Calculated properties

Compound; Space group; Case; Functional; ΔHf [eV per atom]
V0.25Mg0.75B2; P6/mmm, no. 191; random alloy; r2SCAN; -0.30